Crystal, Symmetry, Case, experiment, Method, Remark, Result
L21 MnRh₂Al, -, -, a = 6.022 Å (L2_1 Heusler), r2SCAN meta-GGA, -, crystal density 8.810 g/cm^3; avg. NN distance rNN 2.602 Å; length of lattice vector a 6.009 Å; mean Rh-site bond distance (CN = 8) 2.602 Å
BAs(110) (F4̄3m)/LaLuO₃(100) (Pnma) interface, -, -, -, r2SCAN+rVV10, -, work of separation 1.78 J/m2; minimum atom–atom distance between film and substrate 1.44 Å; interfacial dipole shift 2.43 eV
Sc₃Pd₂Zn₃Si, "P6̄2m, no. 189", -, -, DFT (PBEsol), -, lowest optical phonon frequency at Γ (imaginary shown as negative) 107.3 cm^-1; basal-plane ρe-ph at 300 K 39.86 uOhm cm; ρph(300 K) along c 16.22 uOhm cm; electron-phonon mass enhancement parameter λ 0.466; electronic mean free path ℓ at 300 K 5.463 nm
Cu2CdSiSeS3, Cm, "Li on Cd's site, in the growth that favours it most", -, r2SCAN with HSE06 band edges, -, "defect formation energy ΔHD,q (q = 0, EF = EV) 0.82 eV; defect formation energy ΔHD,q (q = -1, EF = EV) 0.94 eV"
Ba₄Rh₃O₁₀, "P2₁/c, no. 14", -, -, r2SCAN meta-GGA, -, average volume of barium atoms by Bader partitioning 23.0 Å3; average volume of rhodium atoms by Bader partitioning 10.7 Å3; average volume of oxygen atoms by Bader partitioning 13.0 Å3
TaNbGa₂, "Pm, no. 6", -, -, r2SCAN meta-GGA, -, atomic volume 16 Å^3/atom
Mn₄Co₃Fe, "P4/mmm, no. 123", -, -, r2SCAN meta-GGA, doubtful, ΔEf -0.1 eV atom⁻¹
Ca₄MgAl₃, "Pbcm, no. 57", -, -, r2SCAN meta-GGA, -, resistivity–mean free path product along the worst axis 183 ×10⁻¹⁶ Ω m²
Pb(OH)I, Pnma, "O vacancy, in equilibrium with the phases into which the crystal would decompose", -, r2SCAN with HSE06 band edges, -, "defect formation energy ΔHD,q (q = +2, EF = EV) -1.05 eV; defect formation energy ΔHD,q (q = 0, EF = EV) 1.49 eV; defect formation energy ΔHD,q (q = -1, EF = EV) 4.96 eV; defect formation energy ΔHD,q (q = -2, EF = EV) 8.21 eV"
Ca₂La₃Si₃, "P6₃/mcm, no. 193", -, -, r2SCAN+rVV10, -, calculated bandgap energy 0.0 eV
Lu₂TlC, "P6₃/mmc, no. 194", -, -, r2SCAN meta-GGA, -, total magnetic moment per atom 0.0 μB/atom
CdCuOS, "P4/nmm, no. 129", ε_biax = -1.5% in the (100) plane, -, DFT (PBEsol), -, atomic volume 15 Å^3/atom
Ti₂RhAu₆, "C2/m, no. 12", -, -, r2SCAN meta-GGA, -, resistivity–mean free path product along the worst axis 41.6 ×10⁻¹⁶ Ω m²; degree of spin polarization of the current -12 %
Tl3Ti on amorphous Al2O3, -, -, -, r2SCAN meta-GGA, a learned potential made the glass, work function of the separated electrode 3.554 eV; work per unit area to separate the interface without relaxation 0.657 J/m2
Zr₅FeBi₂, "Pbam, no. 55", -, -, r2SCAN meta-GGA, -, Zr 4d contribution to N(EF) in states per eV per Zr atom 0.71; Fe 3d contribution to N(EF) in states per eV per Fe atom 0.46; Bi 6s contribution to N(EF) in states per eV per Bi atom 0.008; Bi 6p contribution to N(EF) in states per eV per Bi atom 0.096
PtS, "P4₂/m, no. 84", "As dopant on a S site (AsS), defect formation energy minimized over growth conditions", -, r2SCAN with HSE06 band edges, further charges may be stable, "defect formation energy ΔHD,q (q = -1, EF = EV) 1.64 eV"
Hg₂CdZnS₄, "I4̄2m, no. 121", -, -, HSE06 with spin–orbit coupling, -, Seebeck tensor component Saa at 900 K without doping -509 uV/K; Seebeck coefficient Sc of the undoped material at 900 K -488 uV/K
Sb3SeCl7, Cm, -, -, r2SCAN+rVV10, -, atomic volume 31 Å^3/atom
Cu4Se5S, Pmmn, -, -, r2SCAN meta-GGA, -, principal EFG component Vzz at the S site 5.52 ×10²¹ V/m²; ηQ(S) 0.69; magnitude of the S quadrupole coupling constant 9.27 MHz; position of the highest-frequency peak in the sulfur NQR spectrum 4.99 MHz
Sr₂V₂O₇, "C2/m, no. 12", -, -, r2SCAN meta-GGA, -, ΔEf -3.0 eV atom⁻¹
Cd₆SeS₅, "P6̄2m, no. 189", -, -, HSE06 hybrid DFT, -, atomic volume 21 Å^3/atom
Cu₂Au, "Cmcm, no. 63", -, -, r2SCAN meta-GGA, -, bulk modulus 159 GPa
CeReB4, Pbam, -, -, r2SCAN meta-GGA, -, real part of the dielectric function at 633 nm 8.8; ε″(633 nm) 16
Ba3Ir4Ga4, I-43m, -, -, r2SCAN meta-GGA, -, N(EF) 0.82 per eV per atom
Cs₂LiRhF₆, "P3̄m1, no. 164", -, -, PET-MAD-S 1.6 (machine-learned potential), -, atomic volume 17 Å^3/atom
Y4GaC2Bi, P-6m2, -, -, r2SCAN meta-GGA, -, mean Bader charge on yttrium atoms 1.73 e; mean Bader charge on gallium atoms -1.32 e; mean Bader charge on carbon atoms -2.31 e; mean Bader charge on bismuth atoms -0.98 e
V₄Cr₅Al, "P4/mmm, no. 123", -, -, r2SCAN meta-GGA, -, calculated bandgap energy 0.0 eV
Sc₆CrRh₅, "Immm, no. 71", -, -, r2SCAN meta-GGA, -, atomic volume 17 Å^3/atom
K₂EuIO₆, "Fm3̄m, no. 225", -, -, HSE06 hybrid DFT, -, calculated bandgap energy 2.8 eV
Mg₄RhPd₂Au, "R3̄m, no. 166", -, -, vdW-DF-cx, -, atomic volume 16 Å^3/atom
Sm₄GaSbS₉, "Aea2, no. 41", r2SCAN-optimized structure, band gap 2.23 eV (orthorhombic), r2SCANh, 4f levels left out, calculated bandgap energy 3.1 eV
La₆Au₂PN, "P2₁/c, no. 14", -, -, r2SCAN+rVV10, -, atomic volume 28 Å^3/atom